{"compound": "Y4RuGa12", "space_group": "Im-3m, No. 229", "method": "r2SCAN", "reflectance (450 nm) [%]": 57, "reflectance (550 nm) [%]": 55, "reflectance (633 nm) [%]": 59, "reflectance (650 nm) [%]": 60}
{"compound": "Cr2NiRh5", "space_group": "I4/mmm", "method": "r2SCAN", "reflectance (450 nm) [%]": 69, "reflectance (550 nm) [%]": 67, "reflectance (633 nm) [%]": 69, "reflectance (650 nm) [%]": 68}